PrLiGe (#189), electron transport by r²SCAN+SOC (remark: The undoped crystal's own electrons and holes change the coefficient by 10 μV/K or more up to 10¹⁹ per cm³ at 300 K, up to 10²⁰ at 600 K and up to 10²⁰ at 900 K, and the second set's often at heavier doping and lower temperature too. Those values hang on the overlap, and on giving electrons and holes the same relaxation time. r2SCAN can close a real gap. In the DFT code and without spin-orbit coupling, HSE06 gives these bands no gap) -> highest power factor over relaxation time (300 K) 6.1 ×10¹⁰ W/(m K² s), highest power factor over relaxation time (600 K) 11 ×10¹⁰ W/(m K² s), highest power factor over relaxation time (900 K) 13 ×10¹⁰ W/(m K² s)
GaAuSe$_{2}$ (#84), electron transport by HSE06+SOC -> highest power factor over relaxation time (300 K) 5.0 ×10¹⁰ W/(m K² s), highest power factor over relaxation time (600 K) 17 ×10¹⁰ W/(m K² s), highest power factor over relaxation time (900 K) 33 ×10¹⁰ W/(m K² s)
half-Heusler BiNiLu, holes by r²SCAN+SOC (remark: The undoped crystal's own electrons and holes change the coefficient by 10 μV/K or more up to 10¹⁹ per cm³ at 300 K, up to 10²⁰ at 600 K and up to 10²⁰ at 900 K, and the second set's often at heavier doping and lower temperature too. Those values, of which some even have their sign reversed, hang on the gap, and on giving electrons and holes the same relaxation time. HSE06 gives these bands a gap of 0.09 eV) -> highest power factor over relaxation time (300 K) 5.7 ×10¹⁰ W/(m K² s), highest power factor over relaxation time (600 K) 16 ×10¹⁰ W/(m K² s), highest power factor over relaxation time (900 K) 27 ×10¹⁰ W/(m K² s)
Al$_{4}$BaO$_{7}$ (#15), electron transport by HSE06+SOC -> highest power factor over relaxation time (300 K) 2.7 ×10¹⁰ W/(m K² s), highest power factor over relaxation time (600 K) 7.6 ×10¹⁰ W/(m K² s), highest power factor over relaxation time (900 K) 14 ×10¹⁰ W/(m K² s)
tetragonal TaAgO$_{3}$, electron transport by HSE06+SOC -> highest power factor over relaxation time (300 K) 22 ×10¹⁰ W/(m K² s), highest power factor over relaxation time (600 K) 56 ×10¹⁰ W/(m K² s), highest power factor over relaxation time (900 K) 91 ×10¹⁰ W/(m K² s)
Ca$_{2}$GeO$_{4}$ (#70), electron transport by HSE06+SOC -> highest power factor over relaxation time (300 K) 2.7 ×10¹⁰ W/(m K² s), highest power factor over relaxation time (600 K) 7.5 ×10¹⁰ W/(m K² s), highest power factor over relaxation time (900 K) 14 ×10¹⁰ W/(m K² s)
ScYO$_{2}$Se (#11), holes by r²SCAN+SOC -> highest power factor over relaxation time (300 K) 11 ×10¹⁰ W/(m K² s), highest power factor over relaxation time (600 K) 25 ×10¹⁰ W/(m K² s), highest power factor over relaxation time (900 K) 36 ×10¹⁰ W/(m K² s)
SnZrF$_{6}$ (#225), electron transport by r²SCAN+SOC -> highest power factor over relaxation time (300 K) 16 ×10¹⁰ W/(m K² s), highest power factor over relaxation time (600 K) 26 ×10¹⁰ W/(m K² s), highest power factor over relaxation time (900 K) 26 ×10¹⁰ W/(m K² s)